First-principles data

formula  symmetry  method  result
trigonal LaScPd2Sn2  P-3m1, #164  r2SCAN  per-atom electron population of the occupied La(5d) states 2.0; mean energy of the filled lanthanum 5d states measured from the Fermi level -2.00 eV; per-atom electron population of the occupied La(4f) states 0.1; mean energy of the filled lanthanum 4f states measured from the Fermi level -1.37 eV; per-atom electron population of the occupied Sc(3d) states 1.7; mean energy of the filled scandium 3d states measured from the Fermi level -2.05 eV
orthorhombic TiNb11  Cmmm, #65  r2SCAN  per-atom electron population of the occupied Ti(3d) states 2.7; mean energy of the filled titanium 3d states measured from the Fermi level -1.21 eV; per-atom electron population of the occupied Nb(4d) states 4.3; mean energy of the filled niobium 4d states measured from the Fermi level -1.65 eV
P2SeO7  Pa-3  r2SCAN  per-atom electron population of the occupied P(3p) states 1.1; phosphorus 3p band centre (filled states only, valence band top at zero) -5.85 eV; per-atom electron population of the occupied Se(4p) states 1.9; selenium 4p band centre (filled states only, valence band top at zero) -7.51 eV; per-atom electron population of the occupied O(2p) states 4.9; oxygen 2p band centre (filled states only, valence band top at zero) -3.25 eV
rhombohedral Zr2BBr2  R-3m, #166  r2SCAN+rVV10  per-atom electron population of the occupied Zr(4d) states 2.8; mean energy of the filled zirconium 4d states measured from the Fermi level -2.88 eV; per-atom electron population of the occupied B(2p) states 2.7; mean energy of the filled boron 2p states measured from the Fermi level -1.96 eV; per-atom electron population of the occupied Br(4p) states 5.3; mean energy of the filled bromine 4p states measured from the Fermi level -4.79 eV
tetragonal Rh2NbGa  I4/mmm, #139  r2SCAN  per-atom electron population of the occupied Rh(4d) states 8.2; mean energy of the filled rhodium 4d states measured from the Fermi level -3.32 eV; per-atom electron population of the occupied Nb(4d) states 4.0; mean energy of the filled niobium 4d states measured from the Fermi level -3.47 eV; per-atom electron population of the occupied Ga(4s) states 1.1; mean energy of the filled gallium 4s states measured from the Fermi level -7.75 eV
Ti2TaSi2  P4/mbm  r2SCAN  per-atom electron population of the occupied Ti(3d) states 3.0; mean energy of the filled titanium 3d states measured from the Fermi level -1.87 eV; per-atom electron population of the occupied Ta(5d) states 4.1; mean energy of the filled tantalum 5d states measured from the Fermi level -1.95 eV; per-atom electron population of the occupied Si(3p) states 3.0; mean energy of the filled silicon 3p states measured from the Fermi level -3.58 eV
cubic NbCrMnGa  F-43m, #216  r2SCAN  per-atom electron population of the occupied Ga(4s) states 1.1; mean energy of the filled gallium 4s states measured from the Fermi level -7.54 eV; per-atom electron population of the occupied Ga(4p) states 2.6; mean energy of the filled gallium 4p states measured from the Fermi level -3.25 eV
orthorhombic YRhGe  Pnma, #62  r2SCAN  per-atom electron population of the occupied Ge(4p) states 2.9; mean energy of the filled germanium 4p states measured from the Fermi level -3.13 eV
tetragonal Y5Zn2Ga  I4/mcm, #140  r2SCAN  per-atom electron population of the occupied Y(4d) states 2.1; mean energy of the filled yttrium 4d states measured from the Fermi level -1.30 eV; per-atom electron population of the occupied Zn(3d) states 9.9; mean energy of the filled zinc 3d states measured from the Fermi level -7.18 eV; per-atom electron population of the occupied Ga(4s) states 1.2; mean energy of the filled gallium 4s states measured from the Fermi level -6.11 eV
tetragonal NaPdPSe4  I4/mcm, #140  r2SCAN+rVV10  per-atom electron population of the occupied Pd(4d) states 9.0; palladium 4d band centre (filled states only, valence band top at zero) -2.37 eV; per-atom electron population of the occupied P(3p) states 2.9; per-atom electron population of the occupied Se(4p) states 4.5; selenium 4p band centre (filled states only, valence band top at zero) -2.91 eV
Ti3VIn2  P-3m1  r2SCAN  per-atom electron population of the occupied Ti(3d) states 2.9; mean energy of the filled titanium 3d states measured from the Fermi level -1.47 eV; per-atom electron population of the occupied V(3d) states 3.8; mean energy of the filled vanadium 3d states measured from the Fermi level -1.61 eV; per-atom electron population of the occupied In(5s) states 1.2; mean energy of the filled indium 5s states measured from the Fermi level -6.39 eV
trigonal MgSc2S3  P-3m1, #164  r2SCAN  per-atom electron population of the occupied Sc(3d) states 2.0; per-atom electron population of the occupied S(3p) states 5.0; mean energy of the filled sulfur 3p states measured from the Fermi level -5.42 eV
rhombohedral Rb2TlNiF6  R-3, #148  r2SCAN+U  per-atom electron population of the occupied Rb(4p) states 6.0; rubidium 4p band centre (filled states only, valence band top at zero) -9.67 eV; per-atom electron population of the occupied Tl(6s) states 1.2; thallium 6s band centre (filled states only, valence band top at zero) -3.83 eV; per-atom electron population of the occupied Tl(6p) states 0.5; thallium 6p band centre (filled states only, valence band top at zero) -5.13 eV
TaNi2Te3  P21/m  r2SCAN+rVV10  per-atom electron population of the occupied Te(5p) states 4.3; mean energy of the filled tellurium 5p states measured from the Fermi level -3.48 eV
orthorhombic Tl2Pb2InBr7  Imm2, #44  r2SCAN+rVV10  per-atom electron population of the occupied In(5s) states 2.0; indium 5s band centre (filled states only, valence band top at zero) -2.14 eV; per-atom electron population of the occupied In(5p) states 0.7; per-atom electron population of the occupied Br(4p) states 5.4; bromine 4p band centre (filled states only, valence band top at zero) -1.96 eV
cubic BiIrS  P2_13, #198  r2SCAN  per-atom electron population of the occupied S(3p) states 4.5; sulfur 3p band centre (filled states only, valence band top at zero) -4.34 eV
triclinic C9H12LiNO3  P-1, #2  r2SCAN+rVV10  per-atom electron population of the occupied H(1s) states 0.7; hydrogen 1s band centre (filled states only, valence band top at zero) -5.75 eV
cubic Th7Pb  Fm-3m, #225  r2SCAN  per-atom electron population of the occupied Th(6d) states 2.9; mean energy of the filled thorium 6d states measured from the Fermi level -1.54 eV; per-atom electron population of the occupied Th(5f) states 0.5; mean energy of the filled thorium 5f states measured from the Fermi level -0.83 eV; per-atom electron population of the occupied Pb(6s) states 1.4; mean energy of the filled lead 6s states measured from the Fermi level -8.64 eV
TaNbNiPd  P4mm  r2SCAN  per-atom electron population of the occupied Ta(5d) states 3.9; mean energy of the filled tantalum 5d states measured from the Fermi level -2.82 eV; per-atom electron population of the occupied Nb(4d) states 4.2; mean energy of the filled niobium 4d states measured from the Fermi level -2.67 eV; per-atom electron population of the occupied Ni(3d) states 8.8; mean energy of the filled nickel 3d states measured from the Fermi level -2.23 eV
monoclinic ZrPdGe  P2_1/m, #11  r2SCAN  per-atom electron population of the occupied Zr(4d) states 3.0; mean energy of the filled zirconium 4d states measured from the Fermi level -2.54 eV; per-atom electron population of the occupied Pd(4d) states 9.2; mean energy of the filled palladium 4d states measured from the Fermi level -3.89 eV; per-atom electron population of the occupied Ge(4s) states 1.3; mean energy of the filled germanium 4s states measured from the Fermi level -9.52 eV
orthorhombic GdPtSn  Pnma, #62  r2SCAN  per-atom electron population of the occupied Gd(5d) states 2.1; mean energy of the filled gadolinium 5d states measured from the Fermi level -2.62 eV; per-atom electron population of the occupied Gd(4f) states 7.1; mean energy of the filled gadolinium 4f states measured from the Fermi level -5.54 eV; per-atom electron population of the occupied Pt(5d) states 9.0; mean energy of the filled platinum 5d states measured from the Fermi level -3.54 eV
C10H8N2O4  C2/c  r2SCAN+rVV10  per-atom electron population of the occupied N(2p) states 2.6; nitrogen 2p band centre (filled states only, valence band top at zero) -6.42 eV
BaAg6Se4  I4/mmm  r2SCAN  per-atom electron population of the occupied Ag(4d) states 9.9; mean energy of the filled silver 4d states measured from the Fermi level -4.02 eV; per-atom electron population of the occupied Ba(5p) states 6.0; mean energy of the filled barium 5p states measured from the Fermi level -14.02 eV; per-atom electron population of the occupied Se(4p) states 5.0; mean energy of the filled selenium 4p states measured from the Fermi level -3.11 eV
tetragonal CaCrRuP2  I-4m2, #119  r2SCAN  per-atom electron population of the occupied Cr(3d) states 5.3; mean energy of the filled chromium 3d states measured from the Fermi level -2.41 eV; per-atom electron population of the occupied Ru(4d) states 7.5; mean energy of the filled ruthenium 4d states measured from the Fermi level -3.03 eV; per-atom electron population of the occupied P(3p) states 3.8; mean energy of the filled phosphorus 3p states measured from the Fermi level -4.77 eV
rhombohedral CaIn2SnO6  R3, #146  r2SCAN  per-atom electron population of the occupied Sn(5p) states 0.9; tin 5p band centre (filled states only, valence band top at zero) -3.09 eV; per-atom electron population of the occupied O(2p) states 5.0; oxygen 2p band centre (filled states only, valence band top at zero) -1.64 eV
orthorhombic PtZnSi  Pnma, #62  r2SCAN  per-atom electron population of the occupied Pt(5d) states 9.1; mean energy of the filled platinum 5d states measured from the Fermi level -4.86 eV; per-atom electron population of the occupied Zn(3d) states 10; mean energy of the filled zinc 3d states measured from the Fermi level -7.94 eV; per-atom electron population of the occupied Si(3p) states 3.1; mean energy of the filled silicon 3p states measured from the Fermi level -4.99 eV
hexagonal Ni6Zn2Ge  P-62m, #189  r2SCAN  per-atom electron population of the occupied Ge(4p) states 3.1; mean energy of the filled germanium 4p states measured from the Fermi level -5.02 eV
monoclinic Cm5Nb2O12  C2/m, #12  r2SCAN  per-atom electron population of the occupied O(2p) states 4.8; oxygen 2p band centre (filled states only, valence band top at zero) -4.36 eV
Co2SiO4  Fd-3m  r2SCAN+U  per-atom electron population of the occupied Co(3d) states 7.2; cobalt 3d band centre (filled states only, valence band top at zero) -2.91 eV; per-atom electron population of the occupied Si(3p) states 0.9; silicon 3p band centre (filled states only, valence band top at zero) -5.53 eV; per-atom electron population of the occupied O(2p) states 5.2; oxygen 2p band centre (filled states only, valence band top at zero) -3.99 eV
monoclinic TlVPS5  C2/m, #12  r2SCAN  per-atom electron population of the occupied Tl(6s) states 1.9; thallium 6s band centre (filled states only, valence band top at zero) -4.44 eV; per-atom electron population of the occupied Tl(6p) states 0.8; per-atom electron population of the occupied V(3d) states 3.7; vanadium 3d band centre (filled states only, valence band top at zero) -2.65 eV; per-atom electron population of the occupied P(3p) states 2.8
orthorhombic La3Cu2Sn3  Cmcm, #63  r2SCAN  per-atom electron population of the occupied Sn(5s) states 1.4; mean energy of the filled tin 5s states measured from the Fermi level -7.37 eV; per-atom electron population of the occupied Sn(5p) states 3.0; mean energy of the filled tin 5p states measured from the Fermi level -2.13 eV
type-II clathrate Ge  Fd-3m, #227  r2SCAN  per-atom electron population of the occupied Ge(4s) states 1.3; germanium 4s band centre (filled states only, valence band top at zero) -8.22 eV; per-atom electron population of the occupied Ge(4p) states 2.7; germanium 4p band centre (filled states only, valence band top at zero) -2.66 eV